crystal	space group	theory	result
Bi3As	Pmm2	r²SCAN+rVV10	D(EF) with spin-orbit interaction 0.07 per eV per atom
Zr6AlSn2	P-62m	r2SCAN meta-GGA	D(EF) with spin-orbit interaction 0.71 per eV per atom
HfNi5P2	Immm	r2SCAN meta-GGA	D(EF) with spin-orbit interaction 0.70 per eV per atom; spin-orbit-corrected cohesive energy E_coh 5.10 eV/atom
Sr8PdBi5	I-4	r²SCAN+rVV10	D(EF) with spin-orbit interaction 0.45 per eV per atom